DFT results

Mg(ClO3)2·2H2O (#14)
functional: r2SCAN+rVV10
vibrational contribution to the entropy at 50 K: 22 J/(mol K)
vibrational contribution to the entropy at 100 K: 72 J/(mol K)
vibrational contribution to the entropy at 200 K: 168 J/(mol K)
vibrational contribution to the entropy at 298 K: 249 J/(mol K)
vibrational contribution to the entropy at 600 K: 432 J/(mol K)
vibrational contribution to the entropy at 1000 K: 591 J/(mol K)

CuPdP (#216)
functional: r²SCAN
convex hull distance ΔE_hull: 101 meV per atom
crystal binding energy relative to isolated atoms: 4.03 eV atom⁻¹
Fermi-level density of states: 0.48 per eV per atom
Sommerfeld constant without mass enhancement: 3.39 mJ/(mol K²)
crystal density: 7.67 g/cm³